Simulation summary

| compound | symmetry | theory | result |
|---|---|---|---|
| Si2CN4 | Aea2 | DFT (PBEsol) | unit-cell volume (28 atoms) 373.9 Å³ |
| Ho2Ni12As7 | P-6 | DFT (r2SCAN) | unit-cell volume 282.9 Å³; number of formula units Z 1 |
| V4Cr2Ga3N3 | C2/c | DFT (r2SCAN) | unit-cell volume (48 atoms) 559.7 Å³; volume per atom 11.66 Å³ |
| IrNiGeSi | Pmc21 | DFT (PBEsol) | unit-cell volume (Z = 2) 109.6 Å³ |